| Crystal | Symmetry | Case | Method | Remark | Result |
|---|---|---|---|---|---|
| YMnNiGe<sub>2</sub> | I-4m2 | - | DFT (r2SCAN) | - | G-modulus 56.8 GPa; elastic modulus (E) 146 GPa; Poisson's ratio (μ) 0.28; ρ<sub>calc</sub> 6.83 g/cm³; bulk modulus of elasticity 111 GPa; Ranganathan–Ostoja-Starzewski anisotropy index 0.05 |
| ScIn(BO<sub>3</sub>)<sub>2</sub> | R-3 | vanadium-on-scandium substitution, in the growth regime where the defect forms most readily | r2SCAN with HSE06 band edges | further charges may be stable | defect formation energy E^f for a mid-gap Fermi level 0.16 eV |
| InGaAs<sub>2</sub>(110)–TiSi<sub>2</sub> interface | - | - | DFT (r2SCAN) | - | interface energy per unit area 1.38 J/m^2 |
| La<sub>6</sub>ZnIn(1 0 0) slab | I4/mmm | film 5.3 angstroms in thickness | DFT-PBEsol | - | specific surface energy 0.80 J/m^2 |
| Pb<sub>6</sub>Se<sub>5</sub>Te | C2/m | - | DFT (r2SCAN) | - | atomic volume 30.4 Å³ per atom |
| ordered Cd<sub>0.2</sub>Zn<sub>0.8</sub>O | I-4m2 | cadmium vacancy, in the growth regime where the defect forms most readily | r2SCAN with HSE06 band edges | further charges may be stable | formation energy E<sub>f</sub> of the defect with charge +2 for a Fermi level at the top of the valence band 3.08 eV; formation energy E<sub>f</sub> of the defect with charge 0 for a Fermi level at the top of the valence band 3.99 eV; formation energy E<sub>f</sub> of the defect with charge -1 for a Fermi level at the top of the valence band 4.78 eV; formation energy E<sub>f</sub> of the defect with charge -2 for a Fermi level at the top of the valence band 5.89 eV |
| Na<sub>2</sub>AuSb | Cmcm | holes | r2SCAN + SOC | The undoped crystal's own electrons and holes change the coefficient by 10 μV/K or more up to 10¹⁹ per cm³ at 600 K and up to 10¹⁹ at 900 K, and the second set's often at heavier doping and lower temperature too. Those values, of which some even have their sign reversed, hang on the gap, and on giving electrons and holes the same relaxation time. r2SCAN usually makes a gap too narrow. HSE06 gives these bands a gap of 0.53 eV | thermopower at 900 K for a doping level of 1e+18 cm⁻³ -34 μV/K; thermopower at 900 K for a doping level of 1e+19 cm⁻³ 140 μV/K; thermopower at 900 K for a doping level of 1e+20 cm⁻³ 264 μV/K; thermopower at 900 K for a doping level of 1e+21 cm⁻³ 112 μV/K |
| amorphous Ti<sub>16</sub>Nb<sub>14.8</sub>O<sub>69.1</sub> | - | - | r2SCAN with HSE06's shift | a learned potential made the glass | calculated optical band gap E<sub>g</sub> from the Tauc plot 4.014 eV; refractive index at a wavelength of 633 nm 2.346 |
| Mg<sub>2</sub>Sc<sub>2</sub>Co | I4/mmm | - | DFT-PBEsol | - | E<sub>form</sub> -0.19 eV/atom |
| Na<sub>2</sub>Cu<sub>2</sub>PuTe<sub>4</sub> | C2/m | - | r2SCAN+rVV10 | - | electric field gradient V<sub>zz</sub> at Na 0.30 ×10²¹ V/m²; quadrupole asymmetry parameter for sodium 0.71; modulus of the sodium nuclear quadrupole coupling e²Qq/h 0.747 MHz; position of the highest-frequency peak in the sodium NQR spectrum 0.404 MHz; electric field gradient V<sub>zz</sub> at Cu -0.97 ×10²¹ V/m²; quadrupole asymmetry parameter for copper 0.93 |
| ordered Sr<sub>0.5</sub>Ca<sub>0.5</sub>Sc<sub>2</sub>O<sub>4</sub> | F-43m | - | DFT (r2SCAN) | - | E<sub>form</sub> -3.63 eV/atom |
| La<sub>2</sub>Mg<sub>6</sub>Ga<sub>3</sub> | P-62m | - | DFT (r2SCAN) | - | K<sub>0</sub> 48 GPa |